First-principles data

[r²SCAN] Na2Ca2I3Br3 (space group R3): cell volume V (hexagonal axes) = 1056 Å³, number of atoms in the cell = 30, volume per atom = 35.21 Å³
[LDA] Pd2ZnAl (space group P4/mmm): cell volume V (Z = 1) = 53.69 Å³
[r2SCAN+rVV10] chromium trioxide (space group P3_121): cell volume V (Z = 3) = 164.5 Å³, volume per atom = 13.71 Å³
[r²SCAN] W2VC2Si (space group Amm2): cell volume V = 141.9 Å³, number of atoms in the cell = 12
[r²SCAN] ErMoO4Cl (space group C2/m): cell volume V (28 atoms) = 471.0 Å³, volume per atom = 16.82 Å³
[rev-vdW-DF2] orthorhombic germanium monosulfide (space group Pnma): cell volume V = 166.1 Å³, number of formula units Z = 4
[PBEsol+D3] CdZnTe2 (space group P3m1): cell volume V (12 atoms) = 371.1 Å³
[PET-OMAD-S (machine-learned potential)] Pb3S2Se (space group P-3m1): cell volume V (6 atoms) = 159.6 Å³
[PET-OMAD-S (machine-learned potential)] B5P4Sb (space group Imm2): cell volume V = 251.9 Å³, number of formula units Z = 2, volume per atom = 12.59 Å³
[r²SCAN] lead metatantalate (space group Amm2): cell volume V = 250.2 Å³, number of formula units Z = 2, volume per atom = 13.90 Å³
[PBE] CsAlSbCl7 (space group P3m1): cell volume V = 383.1 Å³, number of formula units Z = 1
[r²SCAN] KYP2O6 (space group P6_3/mmc): cell volume V = 317.0 Å³, number of formula units Z = 2
[PBEsol] magnesium oxide (space group P4_2/mnm): cell volume V = 99.26 Å³, number of formula units Z = 4
[r²SCAN] TiSi5O12 (space group I222): cell volume V (36 atoms) = 529.9 Å³
[LDA] Sn2GeTe3S2Se (space group P3m1): cell volume V (Z = 1) = 222.7 Å³
[r²SCAN] SrGaS3 (space group C2/c): cell volume V = 948.4 Å³, number of atoms in the cell = 40